DFT results

Calculations on BaCa3Sr2Fe2O12 (space group P-4) with DFT (PBEsol) yield a unit cell volume of 265.1 Å³ and a number of formula units Z of 1.
With DFT (r2SCAN), we obtain for AuCu4In2Sn (space group Pmm2) a unit cell volume of 144.6 Å³ and a number of formula units Z of 1.
Calculations on Sr2Ge3 (space group Cmcm) with DFT (r2SCAN) yield a volume of the conventional unit cell (20 atoms) of 543.8 Å³ and a volume per atom of 27.19 Å³.
With SevenNet-l3i5 (machine-learned potential), we obtain for DyLaNi2C4 (space group Amm2) a unit cell volume of 209.0 Å³ and a number of formula units Z of 2.
Calculations on Nb3C2 (space group Cmcm) with hybrid DFT (HSE06) yield a volume of the unit cell of 247.9 Å³ and a number of formula units Z of 4.
Calculations on PO2 (space group C2) with vdW-DF-cx (remark: doubtful: it relaxed to a cell whose proportions differ from the given one's by over 8%) yield a cell volume V of 326.7 Å³ and a number of atoms in the cell of 24.
With DFT (PBEsol), we obtain for BaFe2Se4 (space group I4/m) (remark: not the ground state) a conventional cell volume (Z = 2) of 309.0 Å³.
With DFT (r2SCAN), we obtain for MoNiSi (space group Cmcm) a unit cell volume of 291.4 Å³ and a number of atoms in the cell of 24.
With DFT (r2SCAN), we obtain for Sr4CaSi3 (space group I4/mcm) a cell volume of 1004 Å³, a number of formula units Z of 4 and a volume per atom of 31.38 Å³.
With DFT (PBEsol), we obtain for CaCo2SiP (space group Fmm2) a conventional cell volume of 278.1 Å³ and a number of atoms in the cell of 20.
Calculations on cubic ZrO2 (space group Fm-3m) with MS2 yield a volume of the conventional unit cell (Z = 4) of 131.4 Å³ and a volume per atom of 10.95 Å³.
Calculations on zinc-blende gallium monophosphide (space group F-43m) with DFT (PBE) yield a volume of the unit cell of 167.1 Å³ and a number of atoms in the cell of 8.